Simulation summary

We ran DFT-r2SCAN on monoclinic Sr3Ag3Ga (space group C2/m) and found that its states at the Fermi level per eV per atom of its element (Sr 4d) is 0.68, its states at the Fermi level per eV per atom of its element (Ag 4d) is 0.042, its states at the Fermi level per eV per atom of its element (Ga 4s) is 0.041 and its states at the Fermi level per eV per atom of its element (Ga 4p) is 1.15. We ran DFT-r2SCAN on orthorhombic Sc2MgNb (space group Cmmm) and found that its states at the Fermi level per eV per atom of its element (Sc 3d) is 0.96 and its states at the Fermi level per eV per atom of its element (Nb 4d) is 1.05. When Y2MgAu4Si3 (space group P-4m2) is calculated with DFT-r2SCAN, the states at the Fermi level per eV per atom of its element (Y 4d) is 0.57, the states at the Fermi level per eV per atom of its element (Au 5d) is 0.075 and the states at the Fermi level per eV per atom of its element (Si 3p) is 0.27. When Pd3Pt3B2 (space group Cmcm) is calculated with DFT-r2SCAN, the states at the Fermi level per eV per atom of its element (Pd 4d) is 0.42, the states at the Fermi level per eV per atom of its element (Pt 5d) is 0.37 and the states at the Fermi level per eV per atom of its element (B 2p) is 0.17. When NbRh6Ir2 (space group C2/m) is calculated with DFT-r2SCAN, the states at the Fermi level per eV per atom of its element (Nb 4d) is 0.49, the states at the Fermi level per eV per atom of its element (Rh 4d) is 1.01 and the states at the Fermi level per eV per atom of its element (Ir 5d) is 1.10. We ran DFT-r2SCAN on orthorhombic CaLaRh2As2 (space group Imm2) and found that its states at the Fermi level per eV per atom of its element (Ca 3d) is 0.23, its states at the Fermi level per eV per atom of its element (La 5d) is 0.43, its states at the Fermi level per eV per atom of its element (La 4f) is 0.088, its states at the Fermi level per eV per atom of its element (Rh 4d) is 0.69, its states at the Fermi level per eV per atom of its element (As 4s) is 0.026 and its states at the Fermi level per eV per atom of its element (As 4p) is 0.47. When orthorhombic ScPd8Bi2 (space group Immm) is calculated with DFT-r2SCAN, the states at the Fermi level per eV per atom of its element (Sc 3d) is 0.33, the states at the Fermi level per eV per atom of its element (Pd 4d) is 0.19, the states at the Fermi level per eV per atom of its element (Bi 6s) is 0.069 and the states at the Fermi level per eV per atom of its element (Bi 6p) is 0.41. When tetragonal Cu2InGeTe4 (space group I-42m) is calculated with r2SCAN+rVV10, the states at the Fermi level per eV per atom of its element (Te 5p) is 0.58. We ran DFT-r2SCAN on tetragonal LaNiAuSn2 (space group P4/nmm) and found that its states at the Fermi level per eV per atom of its element (La 5d) is 0.53, its states at the Fermi level per eV per atom of its element (La 4f) is 0.096, its states at the Fermi level per eV per atom of its element (Ni 3d) is 0.38, its states at the Fermi level per eV per atom of its element (Au 5d) is 0.083, its states at the Fermi level per eV per atom of its element (Sn 5s) is 0.038 and its states at the Fermi level per eV per atom of its element (Sn 5p) is 0.29. When YCuIn (space group Pmma) is calculated with DFT-r2SCAN, the states at the Fermi level per eV per atom of its element (Y 4d) is 0.80, the states at the Fermi level per eV per atom of its element (Cu 3d) is 0.078, the states at the Fermi level per eV per atom of its element (In 5s) is 0.030 and the states at the Fermi level per eV per atom of its element (In 5p) is 0.35. We ran DFT-r2SCAN on tetragonal TiPdPt2 (space group P4/mmm) and found that its states at the Fermi level per eV per atom of its element (Ti 3d) is 0.55, its states at the Fermi level per eV per atom of its element (Pd 4d) is 0.063 and its states at the Fermi level per eV per atom of its element (Pt 5d) is 0.072. We ran DFT-r2SCAN on orthorhombic AgAuAl (space group Cmcm) and found that its states at the Fermi level per eV per atom of its element (Ag 4d) is 0.043, its states at the Fermi level per eV per atom of its element (Au 5d) is 0.072 and its states at the Fermi level per eV per atom of its element (Al 3p) is 0.28. We ran DFT-r2SCAN on Ca4PtAgAu2 (space group R-3m) and found that its states at the Fermi level per eV per atom of its element (Ca 3d) is 0.74, its states at the Fermi level per eV per atom of its element (Pt 5d) is 0.13, its states at the Fermi level per eV per atom of its element (Ag 4d) is 0.030 and its states at the Fermi level per eV per atom of its element (Au 5d) is 0.045. We ran DFT-r2SCAN on NbNiB (space group Cmcm) and found that its states at the Fermi level per eV per atom of its element (Nb 4d) is 0.56, its states at the Fermi level per eV per atom of its element (Ni 3d) is 0.53 and its states at the Fermi level per eV per atom of its element (B 2p) is 0.062. When LaPtZn (space group P-6m2) is calculated with DFT-r2SCAN, the states at the Fermi level per eV per atom of its element (La 5d) is 0.93, the states at the Fermi level per eV per atom of its element (La 4f) is 0.11, the states at the Fermi level per eV per atom of its element (Pt 5d) is 0.18 and the states at the Fermi level per eV per atom of its element (Zn 3d) is 0.007. When monoclinic Ca3Ag3Ga (space group C2/m) is calculated with DFT-r2SCAN, the states at the Fermi level per eV per atom of its element (Ca 3d) is 0.51, the states at the Fermi level per eV per atom of its element (Ag 4d) is 0.047, the states at the Fermi level per eV per atom of its element (Ga 4s) is 0.041 and the states at the Fermi level per eV per atom of its element (Ga 4p) is 1.19. We ran DFT-r2SCAN on orthorhombic VRhPt2 (space group Amm2) and found that its states at the Fermi level per eV per atom of its element (V 3d) is 1.01, its states at the Fermi level per eV per atom of its element (Rh 4d) is 0.87 and its states at the Fermi level per eV per atom of its element (Pt 5d) is 0.54. When orthorhombic Rh3SbTe (space group Pmc21) is calculated with DFT-r2SCAN, the states at the Fermi level per eV per atom of its element (Rh 4d) is 0.57, the states at the Fermi level per eV per atom of its element (Sb 5s) is 0.053, the states at the Fermi level per eV per atom of its element (Sb 5p) is 0.25, the states at the Fermi level per eV per atom of its element (Te 5s) is 0.054 and the states at the Fermi level per eV per atom of its element (Te 5p) is 0.30. We ran DFT-r2SCAN on pyrochlore Eu2Ir2O7 and found that its states at the Fermi level per eV per atom of its element (Eu 5d) is 0.091, its states at the Fermi level per eV per atom of its element (Eu 4f) is 3.42, its states at the Fermi level per eV per atom of its element (Ir 5d) is 1.23 and its states at the Fermi level per eV per atom of its element (O 2p) is 0.29. When orthorhombic SrFe2In3 (space group Cmcm) is calculated with DFT-r2SCAN, the states at the Fermi level per eV per atom of its element (Sr 4d) is 0.28, the states at the Fermi level per eV per atom of its element (Fe 3d) is 0.94, the states at the Fermi level per eV per atom of its element (In 5s) is 0.022 and the states at the Fermi level per eV per atom of its element (In 5p) is 0.20. We ran DFT-r2SCAN on rhombohedral LaSc2Au4Al (space group R-3m) and found that its states at the Fermi level per eV per atom of its element (La 5d) is 1.13, its states at the Fermi level per eV per atom of its element (La 4f) is 0.083, its states at the Fermi level per eV per atom of its element (Sc 3d) is 0.51, its states at the Fermi level per eV per atom of its element (Au 5d) is 0.075 and its states at the Fermi level per eV per atom of its element (Al 3p) is 0.28. When orthorhombic ordered TaW2.5Mo0.5 (space group Pbam) is calculated with DFT-r2SCAN, the states at the Fermi level per eV per atom of its element (Ta 5d) is 0.23, the states at the Fermi level per eV per atom of its element (W 5d) is 0.29 and the states at the Fermi level per eV per atom of its element (Mo 4d) is 0.34. We ran DFT-r2SCAN on orthorhombic La2Cu2Si3 (space group Cmcm) and found that its states at the Fermi level per eV per atom of its element (La 5d) is 0.27, its states at the Fermi level per eV per atom of its element (La 4f) is 0.054, its states at the Fermi level per eV per atom of its element (Cu 3d) is 0.052 and its states at the Fermi level per eV per atom of its element (Si 3p) is 0.13. We ran DFT-r2SCAN on orthorhombic ordered V3Ga0.25Al0.75 (space group Pmmm) and found that its states at the Fermi level per eV per atom of its element (V 3d) is 1.24, its states at the Fermi level per eV per atom of its element (Ga 4s) is 0.025, its states at the Fermi level per eV per atom of its element (Ga 4p) is 0.26 and its states at the Fermi level per eV per atom of its element (Al 3p) is 0.30. We ran DFT-r2SCAN on monoclinic Sr2In3Ge2 (space group C2/m) and found that its states at the Fermi level per eV per atom of its element (Sr 4d) is 0.40, its states at the Fermi level per eV per atom of its element (In 5s) is 0.11, its states at the Fermi level per eV per atom of its element (In 5p) is 0.27, its states at the Fermi level per eV per atom of its element (Ge 4s) is 0.036 and its states at the Fermi level per eV per atom of its element (Ge 4p) is 0.41. When orthorhombic Y2CoPtSi4 (space group Amm2) is calculated with DFT-r2SCAN, the states at the Fermi level per eV per atom of its element (Y 4d) is 0.52, the states at the Fermi level per eV per atom of its element (Co 3d) is 0.64, the states at the Fermi level per eV per atom of its element (Pt 5d) is 0.17 and the states at the Fermi level per eV per atom of its element (Si 3p) is 0.23. We ran DFT-r2SCAN on tetragonal TaCo3 (space group I4/mmm) and found that its states at the Fermi level per eV per atom of its element (Ta 5d) is 0.25 and its states at the Fermi level per eV per atom of its element (Co 3d) is 0.45. We ran DFT-r2SCAN on orthorhombic Y6RhZn5 (space group Cmmm) and found that its states at the Fermi level per eV per atom of its element (Y 4d) is 0.85, its states at the Fermi level per eV per atom of its element (Rh 4d) is 0.20 and its states at the Fermi level per eV per atom of its element (Zn 3d) is 0.013. We ran DFT-r2SCAN on MgCuAl3 (space group Pnma) and found that its states at the Fermi level per eV per atom of its element (Cu 3d) is 0.058 and its states at the Fermi level per eV per atom of its element (Al 3p) is 0.25. When orthorhombic Y3Au2In2 (space group Cmmm) is calculated with DFT-r2SCAN, the states at the Fermi level per eV per atom of its element (Y 4d) is 0.78, the states at the Fermi level per eV per atom of its element (Au 5d) is 0.061, the states at the Fermi level per eV per atom of its element (In 5s) is 0.030 and the states at the Fermi level per eV per atom of its element (In 5p) is 0.38. When orthorhombic AgAu5In2 (space group Pbam) is calculated with DFT-r2SCAN, the states at the Fermi level per eV per atom of its element (Ag 4d) is 0.053, the states at the Fermi level per eV per atom of its element (Au 5d) is 0.082, the states at the Fermi level per eV per atom of its element (In 5s) is 0.12 and the states at the Fermi level per eV per atom of its element (In 5p) is 0.43. When Ba2Bi3Sb2 (space group C2/m) is calculated with r2SCAN+rVV10, the states at the Fermi level per eV per atom of its element (Ba 5d) is 0.24, the states at the Fermi level per eV per atom of its element (Bi 6s) is 0.030, the states at the Fermi level per eV per atom of its element (Bi 6p) is 0.44, the states at the Fermi level per eV per atom of its element (Sb 5s) is 0.032 and the states at the Fermi level per eV per atom of its element (Sb 5p) is 0.37.